First-principles data

compound & symmetry & case & theory & remark & result \\
\hline
Er5Ge3C & P63/mcm & (0001) surface & r2SCAN meta-GGA & - & γ$_{surf}$ 1.08 J/m² \\
Zn$_{3}$Ba$_{3}$Ge$_{2}$ & Cmcm & - & r2SCAN meta-GGA & - & unscreened Drude ħω_p 1.77 eV; minimum Drude plasma frequency over polarization directions 1.29 eV; position of the lowest plasmon resonance 10.12 eV; fraction of incident sunlight absorbed by an opaque specimen 54 %; daylight transmittance of a 10 nm film 34 %; hyperbolic bandwidth 0.00 eV \\
BiHf$_{2}$Sb & P4mm & - & r2SCAN meta-GGA & - & Fermi-level DOS projected onto Hf 5d orbitals (per eV per Hf atom) 0.73; Fermi-level DOS projected onto Bi 6s orbitals (per eV per Bi atom) 0.025; Fermi-level DOS projected onto Bi 6p orbitals (per eV per Bi atom) 0.36; Fermi-level DOS projected onto Sb 5s orbitals (per eV per Sb atom) 0.035; Fermi-level DOS projected onto Sb 5p orbitals (per eV per Sb atom) 0.31 \\
C$_{6}$Cl$_{6}$ & P2$_{1}$/c & under biaxial strain of +0.5% in the (100) plane & DFT-LDA & doubtful & hole conductivity effective mass (directional harmonic mean) 3.521 m_e \\
CuLiTe & P4/nmm & - & r2SCAN meta-GGA & - & in-plane (ab) hole effective mass 0.33 m_e; hole mass parallel to the c-axis 0.68 m_e \\
MoK$_{2}$O$_{2}$S$_{2}$ & C2/c & mobile electrons & HSE06 + SOC & - & thermoelectric power (TEP) at 300 K with doping of 1e+18 per cubic centimetre -620 μV K⁻¹; thermoelectric power (TEP) at 300 K with doping of 1e+19 per cubic centimetre -421 μV K⁻¹; thermoelectric power (TEP) at 300 K with doping of 1e+20 per cubic centimetre -224 μV K⁻¹; thermoelectric power (TEP) at 300 K with doping of 1e+21 per cubic centimetre -50 μV K⁻¹ \\
CuNaI$_{2}$Br$_{6}$ & P$\bar{1}$ & - & r2SCAN+rVV10 shifted to the HSE06 gap & - & computed onset energy in excess of the band gap E$_{g}$ 0.09 eV; direct-transition absorption onset at α = 10 × 10⁴ cm⁻¹ 0.82 eV; direct contribution to the absorption coefficient at 589 nm 16 per μm; ideal solar cell efficiency for a 0.5 μm thick absorber with direct absorption only 13.1 % \\
Ni$_{2}$Hf$_{4}$AsP & Pm & - & r2SCAN meta-GGA & - & abs. cross section per particle volume (small sphere in water, 400–700 nm) 14 μm²/μm³; abs. cross section per particle volume (small sphere in water, 700–1350 nm) 6.9 μm²/μm³ \\
SnTlLiBr$_{6}$ & P$\bar{3}$1c & - & r2SCAN+rVV10 & - & in-plane (ab) hole effective mass 1.1 m_e; hole mass parallel to the c-axis 0.51 m_e \\
AgNiC$_{4}$N$_{4}$ & Cmcm & - & HSE06+D3(BJ) & - & computed bandgap 2.24 eV \\
In$_{2}$Hf & Cmcm & - & r2SCAN meta-GGA & - & computed band-gap energy (incl. SOC) 0.00 eV \\
rock-salt MgO(100) on a rhombohedral BaSnF₆(112̄0) substrate & - & - & r2SCAN+rVV10 & - & ideal work of separation (W$_{sep}$) 0.339 J/m²; shortest nearest-neighbor distance across the interface 2.17 Å; interface dipole potential 0.131 eV \\
ErSO$_{5}$H & P2$_{1}$/c & - & r2SCAN meta-GGA & - & elastic stiffness constant C$_{11}$ 166 GPa; elastic stiffness constant C$_{12}$ 60.1 GPa; elastic stiffness constant C$_{13}$ 59.0 GPa; elastic stiffness constant C$_{22}$ 109 GPa; elastic stiffness constant C$_{23}$ 22.8 GPa; elastic stiffness constant C$_{33}$ 152 GPa \\
Mn2Fe3Ni3 & R-3m & - & MEAM (force field) & - & lowest ω$_{opt}$(Γ) (< 0 if imaginary) 42.54 1/cm \\
PdNi$_{4}$La$_{2}$Si$_{3}$ & P$\bar{4}$m2 & - & r2SCAN meta-GGA & - & Pd NQCC (absolute value) 91.9 MHz; highest nuclear quadrupole resonance frequency of palladium 27.6 MHz \\
ordered MnGa$_{0.5}$Al$_{0.5}$ & P4/mmm & - & r2SCAN meta-GGA & - & ε$_{2}$^inter(3 eV) 15; ε$_{2}$^inter(5 eV) 8.9 \\
Hf6NiP2 & P-62m & - & r2SCAN meta-GGA & - & elastic stiffness constant C$_{11}$ 259 GPa; elastic stiffness constant C$_{12}$ 92.0 GPa; elastic stiffness constant C$_{13}$ 109 GPa; elastic stiffness constant C$_{33}$ 225 GPa; elastic stiffness constant C$_{44}$ 108 GPa \\
Rb2WO4 & C2/m & Cl on O's site, site 8j at 0.14 0.27 0.08 & r2SCAN with HSE06 band edges & further charges may be stable & full width at half maximum of the emission band at 300 K for hole capture at charge 0 0.74 eV \\
AlGaSe$_{3}$ & Cc & mobile electrons & HSE06 + SOC & - & thermoelectric power (TEP) at 600 K with doping of 1e+18 per cubic centimetre -527 μV K⁻¹; thermoelectric power (TEP) at 600 K with doping of 1e+19 per cubic centimetre -332 μV K⁻¹; thermoelectric power (TEP) at 600 K with doping of 1e+20 per cubic centimetre -159 μV K⁻¹; thermoelectric power (TEP) at 600 K with doping of 1e+21 per cubic centimetre -50 μV K⁻¹ \\
Ti4GeV2O15 & C2/c & - & r2SCAN+U & - & shear modulus μ 100 GPa; modulus of elasticity in tension 255 GPa \\
InCuTeS & I2$_{1}$2$_{1}$2$_{1}$ & - & HSE06 hybrid DFT & - & computed bandgap 0.78 eV \\
interface between a-Zr$_{0.6}$Hf$_{0.4}$O$_{1.22}$N$_{0.52}$ and 4H-SiC & - & - & r2SCAN with hybrid band edges & a learned potential made the glass; this method failed a lab check: barrier for electrons & conduction-band offset ΔE$_{c}$ (insulator minus the semiconductor) -0.174 eV \\
RuCaO$_{3}$ & R$\bar{3}$c & - & HSE06 hybrid DFT & - & computed bandgap E$_{g}$ for a single spin orientation 2.43 eV \\
Ag$_{2}$B$_{2}$SeS$_{3}$ & C2 & - & r2SCAN meta-GGA & - & average Ag vibrational frequency ω$_{av}$ 76 1/cm; average B vibrational frequency ω$_{av}$ 533 1/cm; average Se vibrational frequency ω$_{av}$ 169 1/cm; average S vibrational frequency ω$_{av}$ 298 1/cm \\
Sn4S5 & I4/m & - & r2SCAN+rVV10 & - & phonon free energy at 50 K 23 meV/atom; phonon free energy at 100 K 17 meV/atom; phonon free energy at 200 K -7 meV/atom; phonon free energy at 298 K -43 meV/atom; phonon free energy at 600 K -198 meV/atom; phonon free energy at 1000 K -462 meV/atom \\
Pb$_{2}$RaI$_{6}$ & C2/m & - & r2SCAN+rVV10 & - & average volume per atom 46.5 A^3/atom \\
AgC$_{2}$N$_{2}$H$_{4}$S & P$\bar{1}$ & - & r2SCAN+rVV10 & - & elastic stiffness constant C$_{11}$ 50.2 GPa; elastic stiffness constant C$_{12}$ 16.0 GPa; elastic stiffness constant C$_{13}$ 29.7 GPa; elastic stiffness constant C$_{22}$ 28.8 GPa; elastic stiffness constant C$_{23}$ 14.6 GPa; elastic stiffness constant C$_{33}$ 37.0 GPa \\
Ru$_{2}$CaSiP & I4mm & - & PBEsol+DMFT & - & maximum PM-phase persistent d-shell moment 0.048 Bohr magnetons; maximum equal-time d-shell moment 1.403 Bohr magnetons; quasiparticle mass renormalisation 1.093 \\
6H-ZnBa$_{3}$Sb$_{2}$O$_{9}$ & - & neutral v$_\text{Sb}$ center, under antimony-rich conditions & r2SCAN meta-GGA & - & E$_{f}$ 8.29 eV \\
Sn$_{2}$BaO$_{3}$ & Cmcm & 300 K & r2SCAN meta-GGA & - & ω at 50% κ$_{ph}$ accumulation (100 nm grains) 55 1/cm; ω at 90% κ$_{ph}$ accumulation (100 nm grains) 438 1/cm \\
PuCs$_{2}$O$_{2}$Br$_{4}$ & C2/m & - & r2SCAN+rVV10 shifted to the HSE06 gap & - & n(589 nm) at 47° from the a axis 1.87; 589 nm refractive index for polarization 36° off the c-axis 2.11; index of refraction along b at a wavelength of 589 nm 2.15 \\
ScY$_{2}$Mg(110) surface & P4/mmm & t$_{film}$ = 12.4 Å & r2SCAN meta-GGA & - & work function φ 3.07 eV \\